DFT results

ScTaO$_4$ (I$\bar{4}$m2, No. 119) was studied in LDA, where its conventional cell volume (Z = 2) equals 153.9 Å³.
RuIrZn$_6$ (P$\bar{3}$m1, No. 164) was studied in r²SCAN, where its cell volume V (16 atoms) equals 216.3 Å³.